HSE06 hybrid DFT gives TiMg2GeO6 [C2/m, No. 12] (m/n superlattice, m = 1, n = 1) an avg. distance from Ge to its 6 NNs of 1.906 Å and an avg. distance from Ti to its 6 NNs of 1.955 Å.